Task: estimate the r²SCAN result for Co2NiCuN in P4/mmm.
Answer: imaginary part of the interband dielectric function at 0.5 eV 27, imaginary part of the interband dielectric function at 0.75 eV 26, imaginary part of the interband dielectric function at 1 eV 28, imaginary part of the interband dielectric function at 1.25 eV 22, imaginary part of the interband dielectric function at 1.5 eV 21 and imaginary part of the interband dielectric function at 2 eV 16